{"formula": "cubic W3V", "sg": "Fm-3m, no. 225", "xc": "DFT (r2SCAN)", "calculated band gap with spin-orbit coupling [eV]": 0.00}